Simulation summary

thallium vanadium sulfide (I-43m) by HSE06 hybrid DFT => unit cell volume (Z = 2) 445.4 Å³
NbTe4 (P4/mcc) by r2SCAN meta-GGA => unit cell volume 299.7 Å³, number of formula units Z 2
Mg5PdYb (Cmcm) by DFT (PBEsol) => volume of the conventional unit cell (28 atoms) 614.6 Å³
Ge3Ir5Sr (Pnma) by r2SCAN meta-GGA => unit cell volume 592.6 Å³, number of formula units Z 4, volume per atom 16.46 Å³
CuPd5Sb (P4/mmm) by r2SCAN meta-GGA => cell volume V (Z = 1) 113.9 Å³, volume per atom 16.27 Å³
LiPTc (P4/nmm) by r2SCAN meta-GGA => unit cell volume (6 atoms) 92.52 Å³
As2LaNiPd (I-4m2) by MACE-MPA-0 (machine-learned potential) => cell volume V 186.1 Å³, number of atoms in the cell 10
V2Fe2PtNi3 (I4mm) by DFT (PBEsol) => unit cell volume (Z = 2) 187.6 Å³